First-principles data

We ran PBE on cubic ZrNF (F-43m, no. 216) and found that its unit-cell volume (Z = 4) is 141.1 Å³. When B1 PbTe is calculated with HSE06+D3, the unit-cell volume is 261.4 Å³ and the number of atoms in the cell is 8. We ran PBE on monoclinic PtPdGe (Pm, no. 6) and found that its unit-cell volume (9 atoms) is 140.4 Å³. When tetragonal SiGe2N4 (I-42d, no. 122) is calculated with BLYP, the unit-cell volume is 321.9 Å³ and the number of formula units Z is 4. We ran r2SCAN+rVV10 on trigonal Re2SSeTe2 (P3m1, no. 156) (remark: doubtful) and found that its unit-cell volume is 259.4 Å³, its number of formula units Z is 2 and its volume per atom is 21.62 Å³. When orthorhombic ThTe5 (Cmcm, no. 63) is calculated with rev-vdW-DF2, the unit-cell volume (Z = 4) is 909.1 Å³. When trigonal Cu2BaGeS4 (P3121, no. 152) is calculated with r2SCAN, the unit-cell volume (Z = 3) is 519.1 Å³ and the volume per atom is 21.63 Å³. When triclinic GaIn4Zn4Ge3 (P1, no. 1) is calculated with r2SCAN, the unit-cell volume (Z = 1) is 239.8 Å³. We ran MACE-MPA-0 (machine-learned potential) on monoclinic Ni5Ti (C2/m, no. 12) and found that its unit-cell volume is 138.8 Å³ and its number of atoms in the cell is 12. We ran r2SCAN+rVV10 on triclinic B4C (P-1, no. 2) and found that its unit-cell volume is 216.0 Å³ and its number of formula units Z is 6. When orthorhombic CrCl2 (Cmc21, no. 36) is calculated with SevenNet-0+D3(BJ) (machine-learned potential) (remark: not the ground state), the unit-cell volume (Z = 4) is 263.1 Å³. When tetragonal Pd4Fe (I4/m, no. 87) is calculated with r2SCAN, the unit-cell volume (10 atoms) is 145.2 Å³. When rhombohedral Lu4O5I2 (R-3m, no. 166) is calculated with r2SCAN, the unit-cell volume (hexagonal axes, 33 atoms) is 592.7 Å³. We ran r2SCAN+U on MgMo2O7 (P2/c) and found that its unit-cell volume (Z = 6) is 913.2 Å³. We ran SOGGA on ZnBeAsH (P3m1) and found that its unit-cell volume (4 atoms) is 47.03 Å³. We ran SevenNet-l3i5 (machine-learned potential) on Na2BaCdSb2 (Pmc21) and found that its unit-cell volume (12 atoms) is 384.0 Å³. When tetragonal NiTbBC (P4/nmm, no. 129) is calculated with r2SCAN, the unit-cell volume is 96.96 Å³, the number of atoms in the cell is 8 and the volume per atom is 12.12 Å³. When orthorhombic Zr3Sc (Pmm2, no. 25) is calculated with rMS-RPBEl, the unit-cell volume (Z = 1) is 94.97 Å³. We ran r2SCAN on orthorhombic Cu10ZrSc (Pmmm, no. 47) and found that its unit-cell volume (Z = 1) is 163.7 Å³. We ran MACE-MPA-0 (machine-learned potential) on trigonal Zn3Hg3SSe5 (P3m1, no. 156) and found that its unit-cell volume is 318.6 Å³ and its number of formula units Z is 1. We ran r2SCAN on monoclinic Nb2SrSi4O14 (Pc, no. 7) and found that its unit-cell volume is 601.9 Å³ and its number of formula units Z is 2. When monoclinic ZnHgGeS4 (Pc, no. 7) is calculated with HSE06, the unit-cell volume (14 atoms) is 328.2 Å³ and the volume per atom is 23.44 Å³. We ran rigid-ion Morse (force field) on TiGeO4 (Cmmm) and found that its unit-cell volume is 119.1 Å³ and its number of atoms in the cell is 12. When orthorhombic Cu3SbTe4 (Fmm2, no. 42) is calculated with PBEsol, the unit-cell volume (Z = 4) is 871.4 Å³ and the volume per atom is 27.23 Å³. We ran PBEsol on tetragonal InZnLuY (I-4m2, no. 119) and found that its unit-cell volume is 183.9 Å³ and its number of formula units Z is 2. We ran r2SCAN+D3(BJ)+SOC on Ta2NbMoC3 (R3m) and found that its unit-cell volume (hexagonal axes) is 250.5 Å³ and its number of atoms in the cell is 21. When monoclinic Al2CaO4 (P21, no. 4) is calculated with r2SCAN, the unit-cell volume (Z = 4) is 357.3 Å³. When orthorhombic Au2Pt3Ti (Cmmm, no. 65) is calculated with PET-OMat-S (machine-learned potential), the unit-cell volume (Z = 2) is 193.8 Å³. We ran PBEsol on orthorhombic MnNa2F4 (Fmmm, no. 69) and found that its unit-cell volume is 405.1 Å³ and its number of formula units Z is 4. We ran HSE12 on monoclinic Yb3K2RbS6 (C2/m, no. 12) and found that its unit-cell volume is 636.6 Å³ and its number of formula units Z is 2. We ran PET-OMat-S (machine-learned potential) on orthorhombic Ni2CoSi6 (Cmcm, no. 63) and found that its unit-cell volume is 469.5 Å³ and its number of atoms in the cell is 36. We ran PBEsol on tetragonal In2Co (P4/mmm, no. 123) and found that its unit-cell volume is 56.50 Å³ and its number of atoms in the cell is 3.